Computed values

## Ta₂Ir₅RuAl₄ intermetallic (space group I4/mmm, #139)
r²SCAN results
formation energy: -0.91 eV per atom

## Be₂GeSiN₄ (space group Pmn2₁, #31)
r²SCAN results
electrons' distance to the next band at their edge: 1.17 eV
holes' least distance to the next band, among the states near their edge: 0.00 eV
hole mass in the lightest direction: 1.40 mₑ
hole mass in the heaviest direction: 2.04 mₑ
distance from the holes' edge to the other spin's: 0.00 eV
holes' distance to the next band at their edge: 0.04 eV